Computed values

Crystal; Space group; System; experimental value; Functional; Remark; Result
SiO2; C2/m; -; "SiO2 (amorphous, fused quartz fiber): density = 2.2 g/cm³; SiO2 (phase not stated): cohesive energy = 6.25 eV per atom (from heats of formation and atomization)"; r²SCAN+rVV10; -; "density 1.78 g/cm³; energy above competing phases 45 meV/atom; cohesive energy 6.51 eV/atom"
ZnCd2CaSe4; I-42m; -; -; r²SCAN+rVV10; -; "density 4.77 g/cm³; energy above competing phases 110 meV/atom; cohesive energy 3.22 eV/atom"
a-Si20Sb8Te72 (at.%); -; -; -; a learned potential; -; "density 4.887 g/cm³; number density 27.446 atoms/nm³; mean coordination 2.599"
Ba2AgAu3In4; P-4m2; -; -; DFT (r2SCAN); -; density 9.01 g/cm³
Al2Mg5Ca; C2/m; -; -; DFT-PBEsol; -; "density 1.966 g/cm³; mean distance to the nearest neighbour 2.908 Å; mean distance from Al to its 9 nearest neighbours 2.985 Å"
a-B2O3–MgO–SiO2–CaO (34.2 mol% B2O3, 34.9 mol% MgO, 17.4 mol% SiO2, 13.4 mol% CaO); -; -; -; r²SCAN+rVV10; a learned potential made the glass; density 2.53 g/cm³
RuTh3AsO4Te; P4/nmm; treated as non-magnetic; -; DFT (r2SCAN); -; "density 9.55 g/cm³; cohesive energy 7.00 eV/atom; states at Fermi level 0.28 per eV per atom"
a-Bi2O3–TeO2 (52.7 mol% Bi2O3, 47.3 mol% TeO2); -; -; -; r²SCAN+rVV10; a learned potential made the glass; "density 7.534 g/cm³; Young's modulus 40.369 GPa; mean coordination of the cations 4.987; mean bond length 2.226 Å; formation energy -1.256 eV/atom"
HgBe3S2Se2; Fmm2; -; -; DFT (r2SCAN); -; "density 5.113 g/cm³; mean distance to the nearest neighbour 2.215 Å; lattice constant a 7.482 Å; lattice constant b 7.509 Å; lattice constant c 10.40 Å; mean distance from Be to its 4 nearest neighbours 2.206 Å"
GaGe3N5; Pm; -; -; DFT (r2SCAN); -; "density 5.46 g/cm³; energy above competing phases 41 meV/atom; cohesive energy 4.50 eV/atom"
NiCoU; Imma; treated as non-magnetic; -; DFT (r2SCAN); -; "density 14.36 g/cm³; cohesive energy 5.03 eV/atom; states at Fermi level 2.238 per eV per atom"
ZnSnSe2; Pnma; -; -; r²SCAN+rVV10; -; "density 5.64 g/cm³; energy above competing phases 49 meV/atom; cohesive energy 3.24 eV/atom"
SnBa2Te3; C2/c; -; -; r²SCAN+rVV10; -; "density 5.35 g/cm³; energy above competing phases 51 meV/atom; cohesive energy 4.02 eV/atom"
amorphous Ga12Se53S35; -; -; -; r²SCAN+rVV10; a learned potential made the glass; density 3.67 g/cm³
Y2CoPt; Amm2; -; -; DFT (r2SCAN); -; density 8.20 g/cm³
a-Ta2O5–Bi2O3–TeO2 (24 mol% Ta2O5, 9.3 mol% Bi2O3, 66.7 mol% TeO2); -; -; -; r²SCAN+rVV10; a learned potential made the glass; density 6.79 g/cm³
amorphous 12.2Sc2O3·22Al2O3·65.8SiO2; -; -; -; r²SCAN+rVV10; a learned potential made the glass; density 2.78 g/cm³
a-Ge34Te45Se21 (at.%); -; -; -; r²SCAN+rVV10; a learned potential made the glass; density 5.12 g/cm³
CeMnFeB6; Imm2; -; -; DFT (r2SCAN); -; "density 6.36 g/cm³; energy above competing phases 5 meV/atom; cohesive energy 5.98 eV/atom; states at Fermi level 0.26 per eV per atom"
Mo2UO8; Pban; -; Mo2UO8 (sedovite): density = 4.2 g/cm³; DFT (r2SCAN); -; "density 6.08 g/cm³; energy above competing phases -24 meV/atom; cohesive energy 6.17 eV/atom"
Na3Sn2; R-3m; -; -; DFT (r2SCAN); -; "density 3.54 g/cm³; energy above competing phases 34 meV/atom; cohesive energy 2.17 eV/atom; states at Fermi level 0.33 per eV per atom"
In2O3; C2/m; -; In2O3 (phase not stated): density = 7.179 g/cm³ (cubic); DFT (r2SCAN); -; "density 6.986 g/cm³; mean distance to the nearest neighbour 2.087 Å; lattice constant a 12.12 Å; lattice constant b 3.305 Å; lattice constant c 6.864 Å; β of the conventional cell 106.3 °"
V2CrSe2S4; Pc; -; -; r²SCAN+rVV10; -; density 4.44 g/cm³
InPd2Fe6LaSb24; R-3; -; -; DFT (r2SCAN); -; "density 7.91 g/cm³; cohesive energy 3.18 eV/atom"